DFT results

Formula & Space group & System & Theory & Remark & Result \\
\hline
Sc2AgSn3 & C2/c & - & r2SCAN meta-GGA & - & distance to the convex hull 104 meV atom⁻¹; energy of cohesion 3.83 eV atom⁻¹; electronic density of states at the Fermi level N(E_F) 0.53 per eV per atom; unrenormalised electronic heat capacity coefficient 7.50 mJ/(mol K²); theoretical density 6.87 g/cm³; formation energy with SOC -0.382 eV atom⁻¹ \\
Cu₂HgGeSeS₃ & Cm, monoclinic & - & r2SCAN, harmonic & - & upper edge divided by lower edge of the lowest-frequency gap in the r2SCAN phonon spectrum (set to 1 without a gap) 1.06; r2SCAN-calculated energy of zero-point motion 33.0 meV atom⁻¹; vib. entropy (298 K, r2SCAN) 284.0 J/(mol K) \\
V₃Al₂ & C2/c, monoclinic & - & r2SCAN meta-GGA & - & energy of cohesion 4.43 eV atom⁻¹; electronic density of states at the Fermi level N(E_F) 0.78 per eV per atom; unrenormalised electronic heat capacity coefficient 9.15 mJ/(mol K²); theoretical density 4.92 g/cm³ \\
Sc4Ru2RhIn & R-3m & - & r2SCAN meta-GGA & - & distance to the convex hull 64 meV atom⁻¹; energy of cohesion 5.26 eV atom⁻¹; electronic density of states at the Fermi level N(E_F) 0.61 per eV per atom; unrenormalised electronic heat capacity coefficient 11.44 mJ/(mol K²); theoretical density 7.05 g/cm³ \\
Ag₃Sn co-doped with Fe (5 of 18 Ag sites) and Sb (3 of 6 Sn sites) & - & - & r2SCAN meta-GGA & it fails the test of stability & volume change vs. the unreacted elements -5.88 %; Δ_fH 0.1628 eV/atom; E_hull (compound itself excluded from the hull) 0.1728 eV/atom \\
amorphous Fe77B12Zr11 & - & - & r2SCAN meta-GGA & a learned potential made the glass & phonon entropy S_ph (T = 300 K) 3.38 k_B per atom; ZPVE 41.8 meV atom⁻¹ \\
CaAu₄Al₈Si & I4/mmm, tetragonal & - & r2SCAN meta-GGA & - & distance to the convex hull 0.0 meV atom⁻¹; energy of cohesion 4.05 eV atom⁻¹; electronic density of states at the Fermi level N(E_F) 0.22 per eV per atom; unrenormalised electronic heat capacity coefficient 7.1 mJ/(mol K²); theoretical density 6.88 g/cm³; formation energy with SOC -0.576 eV atom⁻¹ \\
ScMnSi & P-62m, hexagonal & - & r2SCAN meta-GGA & - & S_vib at 50 K 3.3 J/(mol K); S_vib at 100 K 18.0 J/(mol K); S_vib at 200 K 51.6 J/(mol K); S_vib at 298 K 77.1 J/(mol K); S_vib at 600 K 126.6 J/(mol K); S_vib at 1000 K 164.1 J/(mol K) \\
CaMn₂Ge₂ & I4/mmm, tetragonal & - & r2SCAN meta-GGA & - & distance to the convex hull 0.0 meV atom⁻¹; energy of cohesion 3.78 eV atom⁻¹; electronic density of states at the Fermi level N(E_F) 0.25 per eV per atom; unrenormalised electronic heat capacity coefficient 2.90 mJ/(mol K²); theoretical density 5.19 g/cm³ \\
Pt₂SbTe₃ & P-3m1, trigonal & - & r2SCAN+rVV10 & - & distance to the convex hull 42 meV atom⁻¹; energy of cohesion 4.17 eV atom⁻¹; electronic density of states at the Fermi level N(E_F) 0.32 per eV per atom; unrenormalised electronic heat capacity coefficient 4.50 mJ/(mol K²); theoretical density 10.13 g/cm³; formation energy with SOC -0.389 eV atom⁻¹ \\
CaNiN₂ & C2/m, monoclinic & - & PET-OMat, harmonic, on a structure that the potential relaxed and DFT didn't & - & ω_upper/ω_lower of the lowest phonon gap (MLIP, 1 if none) 1.2; E_ZP (ML potential) 69.9 meV atom⁻¹; harmonic lattice entropy at 298 K from ML force field phonons 95.2 J/(mol K) \\
GdCo₃Pt₂ & P6/mmm, hexagonal & - & PBEsol+DMFT & - & Sommerfeld coefficient γ 102.18 mJ/(mol K²) \\
BaCa₂Zn & P4/mmm, tetragonal & - & r2SCAN meta-GGA & - & distance to the convex hull 45 meV atom⁻¹; energy of cohesion 2.00 eV atom⁻¹; electronic density of states at the Fermi level N(E_F) 0.68 per eV per atom; unrenormalised electronic heat capacity coefficient 6.40 mJ/(mol K²); theoretical density 3.13 g/cm³ \\
Ba2SiAs3 & Cmce & - & r2SCAN+rVV10 & - & distance to the convex hull 50 meV atom⁻¹; energy of cohesion 4.03 eV atom⁻¹; electronic density of states at the Fermi level N(E_F) 0.34 per eV per atom; unrenormalised electronic heat capacity coefficient 4.86 mJ/(mol K²); theoretical density 4.94 g/cm³ \\
BaMgAl & I4/mmm, tetragonal & - & r2SCAN meta-GGA & - & distance to the convex hull 48 meV atom⁻¹; energy of cohesion 2.61 eV atom⁻¹; electronic density of states at the Fermi level N(E_F) 0.59 per eV per atom; unrenormalised electronic heat capacity coefficient 4.17 mJ/(mol K²); theoretical density 3.26 g/cm³ \\
Zr5ZnSn3 & P63/mcm & - & r2SCAN meta-GGA & - & distance to the convex hull 0.0 meV atom⁻¹; energy of cohesion 5.06 eV atom⁻¹; electronic density of states at the Fermi level N(E_F) 0.67 per eV per atom; unrenormalised electronic heat capacity coefficient 14.22 mJ/(mol K²); theoretical density 7.60 g/cm³; formation energy with SOC -0.645 eV atom⁻¹ \\
MoReSe₄ & Pmmn, orthorhombic & atomically thin sheet, 1 layer & PBEsol+DMFT & - & Sommerfeld coefficient γ 7.422 mJ/(mol K²) \\
MgZrNiPt & F-43m, cubic & - & r2SCAN meta-GGA & - & distance to the convex hull 62 meV atom⁻¹; energy of cohesion 5.13 eV atom⁻¹; electronic density of states at the Fermi level N(E_F) 0.45 per eV per atom; unrenormalised electronic heat capacity coefficient 4.24 mJ/(mol K²); theoretical density 9.45 g/cm³; formation energy with SOC -0.686 eV atom⁻¹ \\
CuMn₄InSe₈ & F-43m, cubic & - & r2SCAN meta-GGA & - & distance to the convex hull 21 meV atom⁻¹; energy of cohesion 3.52 eV atom⁻¹; electronic density of states at the Fermi level N(E_F) 0.38 per eV per atom; unrenormalised electronic heat capacity coefficient 12.7 mJ/(mol K²); theoretical density 5.50 g/cm³ \\
Ba₂V₃O₉ & P2₁, monoclinic & - & r2SCAN+U & - & constant-volume heat capacity at 50 K 62 J/(mol K); constant-volume heat capacity at 100 K 132 J/(mol K); constant-volume heat capacity at 200 K 217 J/(mol K); constant-volume heat capacity at 298 K 263 J/(mol K); constant-volume heat capacity at 600 K 319 J/(mol K); constant-volume heat capacity at 1000 K 337 J/(mol K) \\
Mn₄GeSe₈ & F-43m, cubic & - & r2SCAN meta-GGA & - & distance to the convex hull 50 meV atom⁻¹; energy of cohesion 3.47 eV atom⁻¹; electronic density of states at the Fermi level N(E_F) 0.35 per eV per atom; unrenormalised electronic heat capacity coefficient 10.7 mJ/(mol K²); theoretical density 5.26 g/cm³ \\
Ba₄Sr₆CoPd & Pmmm, orthorhombic & - & PBEsol+DMFT & - & Sommerfeld coefficient γ 47.36 mJ/(mol K²) \\
Zr₂TiO₆ & Pbcn, orthorhombic & - & PET-MAD, harmonic, at constant volume, on a structure that the potential relaxed and DFT didn't & - & harmonic vibrational heat capacity at T = 298 K using a machine-learning force field (MLFF) 168.3 J/(mol K) \\
Cs2Np2PuTe6 & C2/m & - & r2SCAN+rVV10 & - & energy of cohesion 4.09 eV atom⁻¹; electronic density of states at the Fermi level N(E_F) 0.10 per eV per atom; unrenormalised electronic heat capacity coefficient 2.8 mJ/(mol K²); theoretical density 6.15 g/cm³; formation energy with SOC -1.320 eV atom⁻¹ \\
glassy aluminum lanthanum oxynitride (La/(Al+La) = 0.11, N/(N+O) = 0.43) & - & - & r2SCAN+rVV10 & a learned potential made the glass & phonon entropy S_ph (T = 300 K) 1.70 k_B per atom; ZPVE 88.1 meV atom⁻¹ \\
NbWSi2C4 & P3m1 & - & PBEsol+DMFT & - & Sommerfeld coefficient γ 6.344 mJ/(mol K²) \\
Fe₂TeSeS₂ & Pm, monoclinic & - & PBEsol+DMFT & - & Sommerfeld coefficient γ 1.914 mJ/(mol K²) \\
Co3Si & P63/mmc & -3% uniaxial strain along [1-100] & PBEsol+DMFT & - & Sommerfeld coefficient γ 18.924 mJ/(mol K²) \\
Pd₇InP₂Te₂ & I4/mmm, tetragonal & - & r2SCAN meta-GGA & - & distance to the convex hull 49 meV atom⁻¹; energy of cohesion 4.00 eV atom⁻¹; electronic density of states at the Fermi level N(E_F) 0.26 per eV per atom; unrenormalised electronic heat capacity coefficient 7.3 mJ/(mol K²); theoretical density 8.79 g/cm³; formation energy with SOC -0.467 eV atom⁻¹ \\
FeCoRhIr & Pmmm, orthorhombic & - & r2SCAN meta-GGA & - & distance to the convex hull 67 meV atom⁻¹; energy of cohesion 5.55 eV atom⁻¹; electronic density of states at the Fermi level N(E_F) 0.56 per eV per atom; unrenormalised electronic heat capacity coefficient 5.32 mJ/(mol K²); theoretical density 13.08 g/cm³; formation energy with SOC -0.059 eV atom⁻¹ \\
CuAsBr & R-3m, rhombohedral & - & r2SCAN+rVV10 & - & distance to the convex hull 0.0 meV atom⁻¹; energy of cohesion 3.15 eV atom⁻¹; electronic density of states at the Fermi level N(E_F) 0.03 per eV per atom; unrenormalised electronic heat capacity coefficient 0.24 mJ/(mol K²); theoretical density 5.29 g/cm³ \\
CoIr₃Pt₈ & C2/m, monoclinic & - & PBEsol+DMFT & - & Sommerfeld coefficient γ 78.23 mJ/(mol K²) \\